Computed values

| crystal | symmetry | system | method | result |
|---|---|---|---|---|
| Ga2AlP2As | P3m1 | +3.6% biaxial strain in the (0001) plane | r²SCAN | energy relative to the unstrained cell 30.07 meV/atom; mean in-plane stress, positive in tension 6.049 GPa |
| rutile stannic oxide | - | ε_biax = -2% in the (110) plane | mBEEF | energy relative to the unstrained cell 21.04 meV/atom; mean in-plane stress, positive in tension -12.91 GPa |
| MnCoPd2Ni2 | P2/m | under uniaxial strain of -1.5% in the [010] direction | PET-OMat-S (machine-learned potential) | energy relative to the unstrained cell 1.668 meV/atom; uniaxial stress, positive in tension -2.914 GPa |
| InGa2Te2Se | Cm | ε_biax = -3% in the (001) plane | r²SCAN+D3(BJ) | energy relative to the unstrained cell 8.803 meV/atom; mean in-plane stress, positive in tension -1.409 GPa |